Calculated properties

formula	space group	method	result	expt.
ZnFeF₅	P-1, no. 2	r²SCAN+U shifted to the HSE06 gap	index of refraction at 589 nm for light polarized 53° from the c-axis 1.53; refractive index for 589 nm light polarised at an angle of 49° to the a-axis 1.58; refractive index for 589 nm light polarised at an angle of 43° to the a-axis 1.59	-
Na3BiCd2O6	C2/m	r²SCAN shifted to the HSE06 gap	refractive index n for 589 nm light polarised almost normal to the a–b plane 2.00; real part of the refractive index for E ∥ b at 589 nm 2.07; refractive index for 589 nm light polarised at an angle of 3° to the a-axis 2.07	-
KAg₂IrCl₆	R-3, no. 148	r²SCAN+rVV10 shifted to the HSE06 gap	refractive index perpendicular to the c axis at 589 nm 1.93; refractive index for 589 nm light polarised parallel to the c-axis 1.85	-
K2Pb2Te2Se	C2/m	r²SCAN+rVV10 shifted to the HSE06 gap	real part of the refractive index for E ∥ b at 589 nm 2.92; index of refraction at 589 nm for light polarized 5° from the c-axis 2.85; refractive index at 589 nm nearly normal to the bc plane 3.70	-
FeScF5	P21/c	r²SCAN+U shifted to the HSE06 gap	refractive index n for 589 nm light polarised almost normal to the a–b plane 1.49; real part of the refractive index for E ∥ b at 589 nm 1.51; refractive index for 589 nm light polarised at an angle of 5° to the a-axis 1.51	-
Mg₂BrCl₃	R-3m, no. 166	r²SCAN+rVV10 shifted to the HSE06 gap	refractive index perpendicular to the c axis at 589 nm 1.77; refractive index for 589 nm light polarised parallel to the c-axis 1.75	-
K₃AgNp₂O₉	P-3m1, no. 164	r²SCAN shifted to the HSE06 gap	refractive index perpendicular to the c axis at 589 nm 2.46; refractive index for 589 nm light polarised parallel to the c-axis 2.57	-
NdTeF	P4/nmm, no. 129	r²SCAN shifted to the HSE06 gap	refractive index perpendicular to the c axis at 589 nm 3.20; refractive index for 589 nm light polarised parallel to the c-axis 2.90	-
ScGaCr₂O₆	R3, no. 146	r²SCAN+U shifted to the HSE06 gap	refractive index perpendicular to the c axis at 589 nm 2.15; refractive index for 589 nm light polarised parallel to the c-axis 2.13	-
NaCeIn₂I₆	R3, no. 146	r²SCAN+U shifted to the HSE06 gap	refractive index perpendicular to the c axis at 589 nm 2.07; refractive index for 589 nm light polarised parallel to the c-axis 2.03	-
NaGaTeO₅	C2/c, no. 15	r²SCAN shifted to the HSE06 gap	index of refraction at 589 nm for light polarized 57° from the c-axis 1.82; refractive index for 589 nm light polarised at an angle of 32° to the a-axis 1.82; real part of the refractive index for E ∥ b at 589 nm 1.83	-
lammerite (Cu₃(AsO₄)₂)	-	r²SCAN shifted to the HSE06 gap	refractive index for 589 nm light polarised at an angle of 25° to the a-axis 1.97; real part of the refractive index for E ∥ b at 589 nm 1.98; index of refraction at 589 nm for light polarized 47° from the c-axis 2.03	refractive index = 1.9 (lammerite, at 589 nm)
Sm(OH)₂Br	P2₁/m, no. 11	r²SCAN+rVV10 shifted to the HSE06 gap	n(589 nm) for E ⊥ bc 1.92; real part of the refractive index for E ∥ b at 589 nm 1.94; refractive index for 589 nm light polarised parallel to the c-axis 1.97	-
C₇H₁₅NO₄	P2₁, no. 4	r²SCAN+rVV10 shifted to the HSE06 gap	refractive index for 589 nm light polarised at an angle of 36° to the a-axis 1.57; real part of the refractive index for E ∥ b at 589 nm 1.61; index of refraction at 589 nm for light polarized 52° from the c-axis 1.62	-
CsRbYb₂P₂	P4mm, no. 99	r²SCAN+rVV10 shifted to the HSE06 gap	refractive index perpendicular to the c axis at 589 nm 3.32; refractive index for 589 nm light polarised parallel to the c-axis 3.12	-
Cu₂GaRuO₄	P-3m1, no. 164	r²SCAN shifted to the HSE06 gap	refractive index perpendicular to the c axis at 589 nm 3.48; refractive index for 589 nm light polarised parallel to the c-axis 2.68	-
C15H18Cl2O	C2	r²SCAN+rVV10 shifted to the HSE06 gap	real part of the refractive index for E ∥ b at 589 nm 1.66; refractive index for 589 nm light polarised at an angle of 18° to the a-axis 1.73; index of refraction at 589 nm for light polarized 19° from the c-axis 1.79	-
Rb₂YScTe₄	P2/m, no. 10	r²SCAN shifted to the HSE06 gap with spin–orbit coupling	n(589 nm, E ⊥ ab) 2.69; real part of the refractive index for E ∥ b at 589 nm 3.18; n_a(589 nm) 3.25	-
C₅H₃Ag₂N₂O₅V	P-1, no. 2	r²SCAN+rVV10 shifted to the HSE06 gap	refractive index for 589 nm light polarised at an angle of 19° to the a-axis 1.90; index of refraction at 589 nm for light polarized 13° from the c-axis 2.17; index of refraction at 589 nm along a principal axis tilted 17° from b 2.27	-
Y(OH)Se	P21/m	r²SCAN shifted to the HSE06 gap	n(589 nm, E ⊥ ab) 2.20; real part of the refractive index for E ∥ b at 589 nm 2.24; n_a(589 nm) 2.49	-
Na₅OsO₄N	Cmcm, no. 63	r²SCAN shifted to the HSE06 gap	n_a(589 nm) 1.87; real part of the refractive index for E ∥ b at 589 nm 1.97; refractive index for 589 nm light polarised parallel to the c-axis 1.86	-
Sr₃GdSb₃	Cc, no. 9	r²SCAN+rVV10 shifted to the HSE06 gap	refractive index for 589 nm light polarised at an angle of 58° to the a-axis 3.91; index of refraction at 589 nm for light polarized 23° from the c-axis 3.96; real part of the refractive index for E ∥ b at 589 nm 4.12	-
K₂TlGdI₆	C2, no. 5	r²SCAN+rVV10 shifted to the HSE06 gap	refractive index at 589 nm nearly normal to the bc plane 1.90; index of refraction at 589 nm for light polarized 8° from the c-axis 1.91; real part of the refractive index for E ∥ b at 589 nm 1.92	-
Mg3(TeO3)2Br2	C2/m	r²SCAN+rVV10 shifted to the HSE06 gap	index of refraction at 589 nm for light polarized 35° from the c-axis 1.84; refractive index for 589 nm light polarised at an angle of 13° to the a-axis 1.94; real part of the refractive index for E ∥ b at 589 nm 1.98	-